compound; space group; method; result
TlMoOI4; C2; r²SCAN+U+rVV10; sizes of spin moments (with spin-orbit coupling, Mo) 0.49 μB
CsK3U2Te6; C2/m; r²SCAN+rVV10; "sizes of spin moments (with spin-orbit coupling, U) 2.09 μB; net spin moment (with spin-orbit coupling) 3.83 μB per formula unit"
Ce1 Na3 Sb2 Te6; No. 12; r²SCAN+rVV10; sizes of spin moments (with spin-orbit coupling, Ce) 1.01 μB
palladium platinum antimonide (Pd₉Pt₂Sb); No. 123; DFT-r2SCAN; "sizes of spin moments (with spin-orbit coupling, Pd) 0.03 μB; sizes of spin moments (with spin-orbit coupling, Pt) 0.07 μB"
yttrium ruthenium telluride (Y₆RuTe₅); No. 12; r²SCAN+rVV10; sizes of spin moments (with spin-orbit coupling, Ru) 0.18 μB
calcium cobalt neptunium oxide (Ca₂CoNpO₆); No. 14; r²SCAN+U; "sizes of spin moments (with spin-orbit coupling, Co) 2.58 μB; sizes of spin moments (with spin-orbit coupling, Np) 1.08 μB; net spin moment (with spin-orbit coupling) 3.95 μB per formula unit"
Ti₂MnAu intermetallic; No. 123; DFT-r2SCAN; "sizes of spin moments (with spin-orbit coupling, Ti) 0.87 μB; sizes of spin moments (with spin-orbit coupling, Mn) 3.40 μB"
lithium plutonium chloride (Li₃PuCl₇); No. 8; r²SCAN+U; "sizes of spin moments (with spin-orbit coupling, Pu) 3.68 μB; net spin moment (with spin-orbit coupling) 3.85 μB per formula unit"
TaCoRuRh intermetallic; No. 47; DFT-r2SCAN; "sizes of spin moments (with spin-orbit coupling, Co) 1.54 μB; sizes of spin moments (with spin-orbit coupling, Ru) 0.26 μB"
Br1 H1 S1 U1; No. 160; r²SCAN+rVV10; "sizes of spin moments (with spin-orbit coupling, U) 1.51 μB; net spin moment (with spin-orbit coupling) 1.88 μB per formula unit"
FePd₃Pt₄ intermetallic; No. 12; DFT-r2SCAN; "sizes of spin moments (with spin-orbit coupling, Fe) 3.48 μB; sizes of spin moments (with spin-orbit coupling, Pd) 0.34 μB; sizes of spin moments (with spin-orbit coupling, Pt) 0.32 μB; net spin moment (with spin-orbit coupling) 5.64 μB per formula unit"
sodium manganese tantalum selenide (Na₃Mn₂TaSe₆); No. 12; DFT-r2SCAN; sizes of spin moments (with spin-orbit coupling, Mn) 4.38 μB
RbUTiO5; C2/c; r²SCAN+U; sizes of spin moments (with spin-orbit coupling, U) 0.83 μB
rubidium potassium osmium oxide (Rb₂K₂OsO₄); No. 12; DFT-r2SCAN; sizes of spin moments (with spin-orbit coupling, Os) 0.78 μB
HfTiMn2; P4/mmm; DFT-r2SCAN; "sizes of spin moments (with spin-orbit coupling, Hf) 0.43 μB; sizes of spin moments (with spin-orbit coupling, Ti) 1.19 μB; sizes of spin moments (with spin-orbit coupling, Mn) 3.04 μB; net spin moment (with spin-orbit coupling) 3.58 μB per formula unit"
potassium neptunium fluoride (KNpF₆); No. 166; r²SCAN+U; "sizes of spin moments (with spin-orbit coupling, Np) 1.67 μB; net spin moment (with spin-orbit coupling) 1.90 μB per formula unit"
magnesium nickel platinum oxide (Mg₃Ni₃PtO₈); No. 166; r²SCAN+U; sizes of spin moments (with spin-orbit coupling, Ni) 1.70 μB
thallium chromium vanadium selenide (Tl₂Cr₂VSe₆); No. 12; DFT-r2SCAN; "sizes of spin moments (with spin-orbit coupling, Cr) 2.91 μB; sizes of spin moments (with spin-orbit coupling, V) 1.70 μB; net spin moment (with spin-orbit coupling) 7.21 μB per formula unit"
Tl2MnHf2S6; C2/m; DFT-r2SCAN; sizes of spin moments (with spin-orbit coupling, Mn) 4.35 μB
Cs2Pa2S5; Cmce; r²SCAN+rVV10; "sizes of spin moments (with spin-orbit coupling, Pa) 0.71 μB; net spin moment (with spin-orbit coupling) 1.84 μB per formula unit"
CoSn2; I4/mcm; DFT-r2SCAN; sizes of spin moments (with spin-orbit coupling, Co) 0.59 μB
sodium lanthanum plutonium telluride (Na₃La₂PuTe₆); No. 12; r²SCAN+rVV10; sizes of spin moments (with spin-orbit coupling, Pu) 4.78 μB
Cr1 S2 Sb1; No. 7; r²SCAN+rVV10; sizes of spin moments (with spin-orbit coupling, Cr) 2.61 μB
TiCoNiIr; Pmmm; DFT-r2SCAN; "sizes of spin moments (with spin-orbit coupling, Ti) 0.30 μB; sizes of spin moments (with spin-orbit coupling, Co) 1.60 μB; sizes of spin moments (with spin-orbit coupling, Ni) 0.20 μB; sizes of spin moments (with spin-orbit coupling, Ir) 0.23 μB; net spin moment (with spin-orbit coupling) 1.51 μB per formula unit"
thallium strontium protactinium bromide (Tl₂SrPaBr₈); No. 10; r²SCAN+rVV10; "sizes of spin moments (with spin-orbit coupling, Pa) 0.89 μB; net spin moment (with spin-orbit coupling) 0.93 μB per formula unit"
CrCm₆Si₂S₁₄; No. 143; DFT-r2SCAN; "sizes of spin moments (with spin-orbit coupling, Cr) 3.27 μB; sizes of spin moments (with spin-orbit coupling, Cm) 6.52 μB"
Mn₂AgAu₉ intermetallic; No. 123; DFT-r2SCAN; sizes of spin moments (with spin-orbit coupling, Mn) 4.38 μB
sodium cerium tin sulfide (Na₄Ce₃SnS₈); No. 166; DFT-r2SCAN; "sizes of spin moments (with spin-orbit coupling, Ce) 0.70 μB; net spin moment (with spin-orbit coupling) 0.66 μB per formula unit"
Y6MnSn2S14; P3; DFT-r2SCAN; sizes of spin moments (with spin-orbit coupling, Mn) 4.24 μB
TaVMn₄ intermetallic; No. 216; DFT-r2SCAN; "sizes of spin moments (with spin-orbit coupling, V) 1.78 μB; sizes of spin moments (with spin-orbit coupling, Mn) 2.47 μB"
Bi2ScCrO6; P21/c; r²SCAN+U; sizes of spin moments (with spin-orbit coupling, Cr) 2.44 μB
scandium aluminum iridium oxide (ScAlIrO₆); No. 163; DFT-r2SCAN; "sizes of spin moments (with spin-orbit coupling, Ir) 0.98 μB; sizes of spin moments (with spin-orbit coupling, O) 0.15 μB"